DFT results

We ran r2SCAN meta-GGA on AgCuIn2S4 (I-42m) (remark: signs depend on the cell's orientation) and found that its e14 coefficient is -0.30 C/m² and its e36 coefficient is -0.21 C/m².
We ran r2SCAN+rVV10 on Ca6PN (C2/m) and found that its exfoliation energy per unit area is 68.2 meV/Å², its exfoliation energy per atom is 357 meV atom⁻¹, its monolayer DOS at EF is 0.48 per eV per atom, its monolayer work function is 3.08 eV and its single-layer total magnetization is 1.4 μB per formula unit.
We ran HSE06 hybrid DFT on Zn3Al2SeS5 (Cm) and found that its volume per atom is 21.5 A^3/atom.
When Ru2TiSn (P4/mmm) is calculated with r2SCAN meta-GGA, the magnitude of CQ(Ti) is 12.7 MHz, the maximum titanium nuclear quadrupole resonance (NQR) frequency is 2.73 MHz, the electric field gradient Vzz at Sn is 7.92 ×10²¹ V/m² and the ηQ(Sn) is 0.00.